Within GGA-PBE, copper indium oxide (CuInO₂) (#160) is found to have a volume of the unit cell (hexagonal axes) of 171.7 Å³, a number of atoms in the cell of 12 and a volume per atom of 14.31 Å³.
lithium zinc nitride (LiZnN) (#131) was studied in GGA-PBE, where its volume of the unit cell (6 atoms) equals 60.89 Å³.
Mg₂HgSSe₂ (#36) was studied in r²SCAN, where its unit cell volume (24 atoms) equals 625.2 Å³.
Within SevenNet-0 (machine-learned potential), Ca₂HfBiO₆ (#12) is found to have a cell volume (Z = 2) of 284.3 Å³.